Calculated properties

According to r2SCAN meta-GGA, cubic CdO [Fm3̄m, No. 225] has a ΔHf of -1.26 eV/atom. Experimentally, it has a formation enthalpy of -61.7 kcal/mol (monteponite, 298 K). At the r²SCAN+D3(BJ) level, trigonal HfSn₃Se₈ [P3̄m1, No. 164] shows a ΔHf of -0.68 eV/atom. According to r2SCAN meta-GGA, tetragonal Ba₄PbO₅ [I4, No. 79] has a ΔHf of -2.51 eV/atom. According to SevenNet-0 (machine-learned potential), trigonal Ba₂PbS₃ [P3̄m1, No. 164] has a ΔHf of -1.60 eV/atom. According to r2SCAN meta-GGA, tetragonal Sc₃AuO [P4/mbm, No. 127] has a ΔHf of -1.75 eV/atom. According to MACE-MPA-0 (machine-learned potential), TaW2Si6 [C222] has a ΔHf of -0.36 eV/atom. According to PET-OMat-S (machine-learned potential), SnGe3SSe3 [Cm] has a ΔHf of -0.27 eV/atom. At the r²SCAN+rVV10 level, Y8Te3Se3S [R-3m] shows a ΔHf of -1.70 eV/atom. At the r2SCAN meta-GGA level, monoclinic KNaN₂Cl [C2/m, No. 12] shows a ΔHf of -0.90 eV/atom. According to r²SCAN+rVV10, Sn2Ge4Te7 [R-3m] has a ΔHf of -0.11 eV/atom. At the r2SCAN meta-GGA level, hexagonal Sr₂Ni₂AsP [P6̄m2, No. 187] shows a ΔHf of -0.91 eV/atom. According to r2SCAN meta-GGA, Ba2PtH6 [Cmce] has a ΔHf of -0.67 eV/atom. At the DFT-LDA level, rhombohedral La₂CoGe [R3m, No. 160] shows a ΔHf of -0.38 eV/atom. At the r2SCAN meta-GGA level, trigonal InMoN₂ [P3m1, No. 156] shows a ΔHf of -0.27 eV/atom. According to r²SCAN+U+rVV10, monoclinic CsK₂MnCl₆ [P2₁/c, No. 14] has a ΔHf of -1.86 eV/atom. At the SevenNet-0 (machine-learned potential) level, orthorhombic InNbO₄ [P2₁2₁2, No. 18] shows a ΔHf of -2.14 eV/atom.